DFT results

formula & space group & theory & result \\
\hline
TiMoC$_{2}$ & R$\bar{3}$m & r²SCAN & cell volume V (hexagonal axes, Z = 3) 122.0 Å³ \\
CsNiCl$_{3}$ (caesium nickel chloride) & P6$_{3}$/mmc & r²SCAN & cell volume V (10 atoms) 267.2 Å³; volume per atom 26.72 Å³ \\
Y$_{6}$Ir$_{2}$In & Immm & r²SCAN & cell volume V (Z = 4) 949.3 Å³ \\
LiInO$_{2}$ (lithium indate) & Pmm2 & r²SCAN & cell volume V (Z = 8) 347.5 Å³; volume per atom 10.86 Å³ \\